First-principles data

HSE12 run on HfAg8 intermetallic (space group I4/mmm) finished: unit cell volume = 326.3 Å³, number of atoms in the cell = 18, volume per atom = 18.13 Å³
PBEsol run on PbSiCSn (space group P3m1) finished: unit cell volume (Z = 1) = 86.05 Å³
r2SCAN run on TaAgTeO6 (space group Pna2_1) finished: unit cell volume = 469.4 Å³, number of formula units Z = 4, volume per atom = 13.04 Å³
r2SCAN run on TbMn4Si2 (terbium manganese silicide) (space group Cmmm) finished: unit cell volume (14 atoms) = 218.4 Å³
r2SCAN run on Nb2OC (space group Imm2) finished: unit cell volume = 90.21 Å³, number of formula units Z = 2, volume per atom = 11.28 Å³
SCAN run on rutile zinc fluoride finished: unit cell volume (6 atoms) = 68.70 Å³
PBEsol run on BaPbHf2O6 (barium lead hafnium oxide) (space group P4/mmm) finished: unit cell volume (Z = 1) = 142.6 Å³
HSE06 run on TaNSe (space group C2/m) finished: unit cell volume = 499.3 Å³, number of atoms in the cell = 24